Calculated properties

When intermetallic Rh6CuNiAl4 (I4/mmm, tetragonal) is calculated with r2SCAN (remark: another spin order may be lower), the total magnetic moment is 1.97 μB per formula unit. We ran r2SCAN on LiTaCo2H6 (lithium tantalum cobalt hydride) (P4/mmm, tetragonal) and found that its magnetic moment is 0.00 μB/formula unit. When Gd2MgO4 (gadolinium magnesium oxide) (P63/mmc, hexagonal) is calculated with r2SCAN, the magnetic moment per formula unit is 0.00 μB. When ZrIBr2 (Ama2, orthorhombic) is calculated with r2SCAN+rVV10, the total spin moment is 0.00 μB/formula unit. When V3W3Si2 (vanadium tungsten silicide) (R32, rhombohedral) is calculated with r2SCAN, the magnetic moment is 0.00 μB/formula unit. We ran r2SCAN+rVV10 on RuTiTeO7 (P21/c, monoclinic) and found that its total spin moment is 0.00 μB per formula unit. When half-Heusler RhScTe is calculated with HSE06, the net magnetic moment is 0.00 μB/formula unit. When L12 PtFe3 (Pm-3m, cubic) is calculated with rSCAN, the magnetic moment is 9.04 μB/formula unit.